Compound & Symmetry & Functional & Result \\
\hline
CaPd2Ga2 & I4/mmm & PBE & D$_{calc}$ 6.76 g/cm3; energy above the convex hull of competing phases -7 meV/atom; cohesive energy E$_{c}$ 3.63 eV per atom; total DOS at the Fermi energy 0.50 per eV per atom \\
CsAu$_{2}$As & I4$_{1}$/amd & r²SCAN & D$_{calc}$ 6.31 g/cm3; cohesive energy E$_{c}$ 2.99 eV per atom \\